| Compound | Space group | Method | CIE 1976 lightness | CIE a* | CIELAB b* | C* (CIELAB color) |
|---|---|---|---|---|---|---|
| BaSrCuGe3 | Fmmm | DFT-r2SCAN | 72 | -2 | 4 | 4 |